With r²SCAN+rVV10, we obtain for Mn1 Nd1 Rb1 Te3 [Cmcm, #63] a unit cell volume (24 atoms) of 857.3 Å³.

Calculations on Pd3Ge [Pmmn] with DFT (PBEsol) yield a cell volume of 115.6 Å³, a number of formula units Z of 2 and a volume per atom of 14.45 Å³.

With HISS+SOC, we obtain for Al3 As4 Ga3 Sb2 [Cm, #8] a conventional cell volume (Z = 2) of 588.8 Å³ and a volume per atom of 24.53 Å³.

With MACE-MPA-0 (machine-learned potential), we obtain for Al2 In3 Sb5 [I-4m2, #119] a cell volume of 669.0 Å³ and a number of atoms in the cell of 20.

With revPBE+D3, we obtain for SrGe2 [P-3m1] a unit cell volume of 74.07 Å³, a number of formula units Z of 1 and a volume per atom of 24.69 Å³.

Calculations on Cu2 Na1 Se4 V1 [P-42m, #111] with DFT (PBEsol) yield a unit cell volume (Z = 1) of 213.5 Å³.

Calculations on indium monotelluride (InTe) [R3m, #160] with HSE06+D3(BJ) yield a unit-cell volume (hexagonal axes, 12 atoms) of 403.7 Å³.

With r²SCANh, we obtain for Cd1 Ga18 P18 S1 [P1, #1] a volume of the unit cell of 775.6 Å³ and a number of formula units Z of 1.